Computed values

Crystal & Symmetry & System & Method & Result \\
\hline
monoclinic InLaBaSe$_{4}$ & P2$_{1}$/m & - & r2SCAN+rVV10 & VBM-referenced center of mass of the occupied In 5s partial DOS -6.60 eV; indium 5p occupation number per atom 1.8; selenium 4p occupation number per atom 4.8; VBM-referenced center of mass of the occupied Se 4p partial DOS -2.01 eV \\
tetragonal Sn$_{3}$Ba$_{4}$O$_{10}$ & I4/mmm & - & r2SCAN meta-GGA & formation energy relative to the convex hull 0.0 meV atom⁻¹; cohesive energy of the solid 5.25 eV per atom; ρ$_{calc}$ 6.91 g cm⁻³; formation energy per atom including spin-orbit coupling -2.522 eV per atom \\
monoclinic Ba$_{2}$P$_{7}$I & P2$_{1}$/m & - & r2SCAN+rVV10 and r2SCAN & Frohlich constant for electrons 1.77; E$_{b}$ (electron polaron) 29 meV; polaron mass for electrons 1.1 m₀; Fröhlich coupling constant α for holes 2.14; h⁺ polaron binding energy 36 meV; average longitudinal optical (LO) phonon energy 16 meV \\
Mg2Au5 & C2/c & - & r2SCAN meta-GGA & D(E$_{F}$) 0.26 per eV per atom \\
Sr2SeS & R-3m & - & Boltzmann equation in r2SCAN & relative coherence contribution to the lattice thermal conductivity at 300 K (BTE, r2SCAN) 1.05 %; r2SCAN Boltzmann-transport lattice thermal conductivity anisotropy (highest/lowest direction) at 300 K 1.03; 300 K lattice thermal conductivity (LTC) in the lowest-κ direction from r2SCAN Boltzmann transport calculations 7.09 W/(m K); mean relative spectral width of the phonon modes at 300 K from Boltzmann transport theory at the r²SCAN level 1.04 %; orientation-averaged phonon thermal conductivity at 300 K from r²SCAN Boltzmann transport calculations 7.16 W/(m K) \\
Al4SiO8 & C2/m & - & r2SCAN meta-GGA & stiffness coefficient c$_{44}$ 120 GPa; stiffness coefficient c$_{55}$ 107 GPa; stiffness coefficient c$_{66}$ 135 GPa; stiffness coefficient c$_{15}$ -30.5 GPa; stiffness coefficient c$_{25}$ -8.5 GPa; stiffness coefficient c$_{35}$ -22.3 GPa \\
Pt2TiGa & Pmmn & - & r2SCAN meta-GGA & avg. Bader vol. (Pt) 19.5 Å^3; avg. Bader vol. (Ti) 9.1 Å^3; avg. Bader vol. (Ga) 12.0 Å^3 \\
monoclinic PtNi$_{3}$Si$_{4}$ & P2$_{1}$/m & neutral Si vacancy, in the silicon-rich limit, 2e position at fractional coordinates 0.68, 0.25, 0.7 & r2SCAN meta-GGA & ΔE$_{f}$ 1.25 eV \\